Computed values

crystal & space group & theory & result \\
\hline
KIF & No. 139 & r2SCAN+SOC & unit cell volume (12 atoms) 334.6 Å³ \\
BaZnSnSe4 & No. 58 & DFT (r2SCAN) & unit cell volume 858.5 Å³; number of atoms in the cell 28; volume per atom 30.66 Å³ \\